Calculations on hexagonal Sc2TlB3 (P-6m2, hexagonal) with r2SCAN yield a net moment of 0.00 μB/formula unit.
With r2SCAN, we obtain for tetragonal Sr2MgNi2 (P4/mbm, tetragonal) a net moment of 0.55 μB/formula unit.
With r2SCAN+rVV10, we obtain for hexagonal TiTa2Si6 (P6_222, hexagonal) a net moment of 0.00 μB/formula unit.
Calculations on rhombohedral U3B2N2 (R-3m, rhombohedral) with r2SCAN yield a net moment of 0.00 μB/formula unit.
With r2SCAN, we obtain for tetragonal Ti5WSn2 (I4/mmm, tetragonal) a net moment of 0.26 μB/formula unit.
Calculations on monoclinic Cu2SnF6 (C2/m, monoclinic) with r2SCAN yield a net moment of 0.00 μB/formula unit.
With r2SCAN+D4, we obtain for monoclinic Ge2Si5H2 (Cm, monoclinic) a net moment of 0.00 μB/formula unit.
With r2SCAN, we obtain for TiNb14Ir (Cmmm) a net moment of 1.34 μB/formula unit.
With r2SCAN+rVV10, we obtain for cubic PdSbAs (P2_13, cubic) a net moment of 0.00 μB/formula unit.
Calculations on rhombohedral TlScO2 (R-3m, rhombohedral) with r2SCAN+rVV10 yield a net moment of 0.00 μB/formula unit.
Calculations on Li6Nb5WOF35 (P1) with optB86b-vdW yield a net moment of 0.00 μB/formula unit.
Calculations on SmScO3 (Pnma) with PBEsol (remark: other calculations of this phase find no net moment) yield a net moment of 5.0 μB/formula unit.
Calculations on W2Co3Pt4 (C2/m) with vdW-DF2 yield a net moment of 2.35 μB/formula unit.
With r2SCAN+rVV10, we obtain for orthorhombic ZnSnN2 (Pna21) a net moment of 0.00 μB/formula unit.
With LDA, we obtain for monoclinic Rb2SrHgF6 (P2_1/c, monoclinic) a net moment of 0.00 μB/formula unit.
Calculations on Tl7AgS8O24F8 (Cm) with HSE06 yield a net moment of 0.00 μB/formula unit.